Computed values

r²SCAN+rVV10 run on BaSr3Sb2O (space group I4mm) finished: lattice vibrational entropy at 50 K = 44.8 J/(mol K), lattice vibrational entropy at 100 K = 119.0 J/(mol K), lattice vibrational entropy at 200 K = 221.9 J/(mol K), lattice vibrational entropy at 298 K = 287.0 J/(mol K), lattice vibrational entropy at 600 K = 406.7 J/(mol K), lattice vibrational entropy at 1000 K = 494.9 J/(mol K)